First-principles data

Meep, on r2SCAN+U with the gap of HSE06 gives CrFeY2O6 (P21/c, #14) a wire-grid extinction ratio at 248 nm of 9.3 dB.